DFT results

| crystal | space group | method | result |
|---|---|---|---|
| Sr3PtO6 | R-3 | r2SCAN meta-GGA | average phonon frequency ⟨ω⟩ 289 cm^-1; Θ_D from the first moment of the phonon DOS 555 K; max. phononic bandgap width 70 cm^-1; zero-point energy 53.8 meV per atom; mass-specific isochoric heat capacity at 298 K 0.373 J/(g K) |
| Cs2RbMn2F7 | I4/mmm | r2SCAN+U | average vibrational frequency of the cesium atoms 71 cm^-1; average vibrational frequency of the rubidium atoms 86 cm^-1; average vibrational frequency of the manganese atoms 203 cm^-1; average vibrational frequency of the fluorine atoms 220 cm^-1 |